Computed values

As measured, CdO3Sn (perovskite) has a band gap of 3.0 eV. We ran HSE06 hybrid DFT on CdO3Sn [R3c, no. 161] (R3 chemical order, 100% hetero-pairs) and found that its calculated band gap E_g is 2.47 eV.